First-principles data

Task: estimate the rVV10 result for YHCl2 [#194].
Answer: cell volume 157.5 Å³, number of formula units Z 2 and volume per atom 19.69 Å³

Q: What does r2SCAN+rVV10 give for Mn2Sc2Se5 [#15]?
A: The volume of the conventional unit cell (Z = 4) is 790.6 Å³ and the volume per atom is 21.96 Å³.

Task: estimate the hybrid DFT (HSE06) result for PbMg4S3Se2 [Imm2].
Answer: unit-cell volume (Z = 2) 527.5 Å³

Task: estimate the PBE+D3(BJ) result for Mo2SSe3 [#10].
Answer: conventional cell volume 229.5 Å³ and number of formula units Z 2

Q: What does DFT (r2SCAN) give for MnN [#167]?
A: The cell volume (hexagonal axes, 36 atoms) is 471.6 Å³.

Q: What does GFN1-xTB (tight binding) give for AlGaAs2 [#216]?
A: The conventional cell volume is 1461 Å³, the number of atoms in the cell is 64 and the volume per atom is 22.82 Å³.

Q: What does DFT (PBE) give for TiPt2CoSi4 [#6]?
A: The volume of the unit cell (Z = 1) is 117.3 Å³.

Task: estimate the DFT (PBE) result for FeCoNi [P2/m].
Answer: unit-cell volume 67.61 Å³ and number of formula units Z 2